DFT results

| Formula | Space group | Functional | Shear modulus [GPa] | Young's modulus [GPa] | Poisson ratio | Density [g/cm³] | Hydrostatic bulk modulus [GPa] | Universal anisotropy index |
|---|---|---|---|---|---|---|---|---|
| CsAlTe3 | P21/c | r2SCAN+rVV10 | 5.6 | 14.7 | 0.32 | 4.59 | 13.2 | 2.1 |
| La5ZnIn4 | P4/mmm | r2SCAN | 23.6 | 61.1 | 0.29 | 6.73 | 49.4 | 2.0 |
| Y2IrGa | P21/m | r2SCAN | 21.4 | 59.3 | 0.39 | 8.10 | 83.9 | 1.4 |
| Mn2Al9 | P21/c | r2SCAN | 45.7 | 114 | 0.25 | 3.46 | 74.4 | 0.53 |